Simulation summary

Crystal, Symmetry, Method, Density of states at the Fermi energy [per eV per atom]
Au3V12Ge, "Pmmm, no. 47", r²SCAN, 0.89